First-principles data

PET-OMat-S (machine-learned potential) run on CSiSn14 in I-42m, tetragonal finished: conventional cell volume (Z = 2) = 1037 Å³
DFT-r2SCAN run on O3PbW in Pm-3m, cubic finished: conventional cell volume (Z = 1) = 64.07 Å³
r2SCAN+rVV10 run on HNaO2Pb in P4/nmm, tetragonal finished: conventional cell volume (Z = 2) = 139.0 Å³, volume per atom = 13.90 Å³
DFT-r2SCAN run on GeNi2Si in Pmmn, orthorhombic finished: conventional cell volume (8 atoms) = 97.20 Å³
DFT-PBEsol run on CoNi2Si6 in Immm, orthorhombic finished: conventional cell volume (18 atoms) = 228.8 Å³
DFT-r2SCAN run on Ga2Sb2SeTe5 in P1, triclinic finished: conventional cell volume = 344.7 Å³, number of atoms in the cell = 10, volume per atom = 34.47 Å³
DFT-PBE run on Ni finished: conventional cell volume = 44.15 Å³, number of atoms in the cell = 4, volume per atom = 11.04 Å³
DFT-r2SCAN run on CoFe4Sb4 in I4/m, tetragonal finished: conventional cell volume (18 atoms) = 339.5 Å³, volume per atom = 18.86 Å³
DFT (LDA) run on C2CuN3 in Cmcm, orthorhombic (remark: doubtful: it relaxed to a cell whose proportions differ from the given one's by over 8%) finished: conventional cell volume = 288.2 Å³, number of atoms in the cell = 24
DFT-HSE06 run on alpha-PbO2-type GeO2 in Pbcn, orthorhombic finished: conventional cell volume = 109.0 Å³, number of formula units Z = 4
TM run on S2Sn in Pnnm, orthorhombic (remark: doubtful: it relaxed to a cell whose proportions differ from the given one's by over 8%) finished: conventional cell volume (6 atoms) = 143.8 Å³, volume per atom = 23.97 Å³
MACE-MPA-0 (machine-learned potential) run on Ag2Cl5INa4 in C2/m, monoclinic finished: conventional cell volume (24 atoms) = 591.3 Å³
PET-OMat-S (machine-learned potential) run on Fe2PdPt in Pmmm, orthorhombic finished: conventional cell volume (4 atoms) = 55.59 Å³
DFT-PBEsol run on CaFeCoP2 in I-4m2 finished: conventional cell volume (10 atoms) = 136.0 Å³
SevenNet-0 (machine-learned potential) run on Mg3SeTe2 in Immm, orthorhombic finished: conventional cell volume (12 atoms) = 296.7 Å³
DFT-PBEsol run on T′-phase CuLa2O4 finished: conventional cell volume = 196.1 Å³, number of formula units Z = 2